DFT results

formula & symmetry & theory & result \\
\hline
NaYSeTe & R3m, rhombohedral & revPBE0 & unit cell volume (hexagonal axes, 12 atoms) 350.2 Å³ \\
BaBeH4 & P42/nmc & r2SCAN & cell volume V 154.2 Å³; number of formula units Z 2; volume per atom 12.85 Å³ \\
SrCaGe2Se4 & P2/m & r2SCAN & unit cell volume (8 atoms) 205.6 Å³; volume per atom 25.71 Å³ \\
SrPt2P & P6222 & r2SCAN & unit cell volume (Z = 3) 238.2 Å³; volume per atom 19.85 Å³ \\
TaRhAuZn & I-4m2 & PET-OMat-S (machine-learned potential) & volume of the unit cell (Z = 2) 126.0 Å³ \\
RuO$_4$ & C2/c, monoclinic & PET-OMat-S+D3(BJ) (machine-learned potential) & unit cell volume 313.1 Å³; number of formula units Z 4; volume per atom 15.66 Å³ \\
Ca$_2$SiF$_8$ & C2/m, monoclinic & PBEsol+D3 & unit-cell volume 266.4 Å³; number of atoms in the cell 22 \\
CoFe & R-3m, rhombohedral & PBEsol & cell volume V (hexagonal axes, Z = 6) 123.7 Å³; volume per atom 10.31 Å³ \\